Pd₈P (I4/mmm) by r2SCAN meta-GGA → average Bader volume of Pd 14.7 Å^3, average Bader volume of P 14.1 Å^3
La₂Rh₆As₃ (P6̄2m) by r2SCAN meta-GGA → average Bader volume of La 19.8 Å^3, average Bader volume of Rh 17.8 Å^3, average Bader volume of As 17.7 Å^3